DFT results

PBE+D3(BJ) run on Ga2SeTe in R3m, two-dimensional structure, 1-layer finished: energy of cleavage = 0.32 J m-2
rVV10 run on GeBi2S2Te2 in R3m, sheet, 2 layers finished: energy of cleavage = 0.43 J m-2
PBE+D3 run on S5Sb4Se in Cm, two-dimensional structure, 1-layer finished: energy of cleavage = 0.34 J m-2
PBE+D3(BJ) run on HfI2N2Zr in R3m, two-dimensional structure, 1-layer finished: energy of cleavage = 0.36 J m-2
PET-MAD-S 1.6+D3(BJ) (machine-learned potential) run on InTe (indium monotelluride) in P-6m2, two-dimensional structure, 3-layer stack finished: energy of cleavage = 0.29 J m-2
PET-OMAD-S+D3(BJ) (machine-learned potential) run on Bi3SbTe6 in Cm, two-dimensional structure, 2-layer stack finished: energy of cleavage = 0.74 J m-2
r²SCAN+D3(BJ) run on SeTeW in R3m, two-dimensional structure, 2-layer stack finished: energy of cleavage = 0.51 J m-2
SevenNet-l3i5+D3(BJ) (machine-learned potential) run on GaS (gallium(II) sulfide) in R-3m, two-dimensional structure, 1-layer finished: energy of cleavage = 0.30 J m-2
rev-vdW-DF2 run on rhombohedral bismuth telluride in R-3m, two-dimensional structure, 2-layer stack finished: energy of cleavage = 0.35 J m-2
MACE-MPA-0+D3(BJ) (machine-learned potential) run on NbReS6W in Cm, two-dimensional structure, 2-layer stack finished: energy of cleavage = 0.57 J m-2
PBE+D3(BJ) run on 2H-niobium disulfide, two-dimensional structure, 4-layer stack finished: energy of cleavage = 0.55 J m-2
PBE+D3(BJ) run on TaS2 (tantalum disulfide) in R-3m, two-dimensional structure, 1-layer finished: energy of cleavage = 0.56 J m-2
SevenNet-0+D3(BJ) (machine-learned potential) run on CuSbPCl in P3m1, sheet, 3 layers finished: energy of cleavage = 0.62 J m-2
CHGNet 0.3.0+D3(BJ) (machine-learned potential) run on Mo2S6W in Cm, two-dimensional structure, 2-layer stack finished: energy of cleavage = 0.49 J m-2
PBE+D3(BJ) run on 2H-SSeW in P63mc, two-dimensional structure, 3-layer stack finished: energy of cleavage = 0.66 J m-2
r²SCAN+D3(BJ) run on Ta3NbS8 in P-3m1, sheet, 2 layers finished: energy of cleavage = 0.47 J m-2
PBEsol+D3 run on GaSbSe2Te in R3m, two-dimensional structure, 1-layer (remark: doubtful: it includes the strain energy of another functional's geometry) finished: energy of cleavage = 0.50 J m-2
r²SCAN+D3(BJ)-ATM run on rhombohedral tungsten disulfide, two-dimensional structure, 2-layer stack finished: energy of cleavage = 0.33 J m-2
PET-OMat-S+D3(BJ) (machine-learned potential) run on MoS4W in Pmmn, two-dimensional structure, 2-layer stack finished: energy of cleavage = 0.52 J m-2
PBE+D3(BJ) run on GaInSe2 in R3m, two-dimensional structure, 3-layer stack finished: energy of cleavage = 0.32 J m-2
PBE+D3 run on As2Se3 (arsenic triselenide) in P21/c, two-dimensional structure, 1-layer finished: energy of cleavage = 0.34 J m-2
PET-MAD-S 1.6+D3(BJ) (machine-learned potential) run on AsCl2PTi2 in Pm, two-dimensional structure, 2-layer stack finished: energy of cleavage = 0.48 J m-2
PBE+D3(BJ) run on AsClTa in R3m, two-dimensional structure, 3-layer stack finished: energy of cleavage = 0.55 J m-2
MACE-MPA-0+D3(BJ) (machine-learned potential) run on BiBr2Cl2Li in Cmmm, two-dimensional structure, 5-layer stack finished: energy of cleavage = 0.21 J m-2
PBE+D3(BJ) run on AlI2Pd5 in I4/mmm, two-dimensional structure, 2-layer stack finished: energy of cleavage = 0.60 J m-2
r²SCAN+D3(BJ)-ATM run on MoNbReS6 in Cm, two-dimensional structure, 3-layer stack finished: energy of cleavage = 0.32 J m-2
PBE+D3(BJ) run on 1T-tin diselenide, two-dimensional structure, 5-layer stack finished: energy of cleavage = 0.37 J m-2
r²SCAN+D3(BJ) run on Hf3S6Se2Sn in C2/m, two-dimensional structure, 2-layer stack finished: energy of cleavage = 0.32 J m-2
MACE-MPA-0+D3(BJ) (machine-learned potential) run on epsilon-indium monoselenide, two-dimensional structure, 1-layer finished: energy of cleavage = 0.28 J m-2
PBE+D3(BJ) run on C2CuN2S2 in P-1, two-dimensional structure, 1-layer (remark: not the ground state) finished: energy of cleavage = 0.23 J m-2
DFT-LDA run on Sb2Te3 (antimony telluride) in Pnma, two-dimensional structure, 2-layer stack finished: energy of cleavage = 0.32 J m-2
rVV10 run on Sn2PtS3Se3 in Cm, sheet, 2 layers finished: energy of cleavage = 0.42 J m-2